[r2SCAN+rVV10] monoclinic LiH6AsO6 (space group P2_1): unit cell volume = 197.7 Å³, number of formula units Z = 2
[SevenNet-0 (machine-learned potential)] cubic NiSi2 (space group Fm-3m): unit cell volume (12 atoms) = 160.8 Å³, volume per atom = 13.40 Å³
[r2SCAN] Al2SnSi2 (space group I41/amd): unit cell volume = 488.4 Å³, number of atoms in the cell = 20
[r2SCAN+rVV10] rhombohedral PbS (space group R3): unit cell volume (hexagonal axes, Z = 9) = 526.7 Å³